First-principles data

According to r²SCAN, PdVTa (No. 129) has an enthalpy of formation of -0.25 eV atom⁻¹.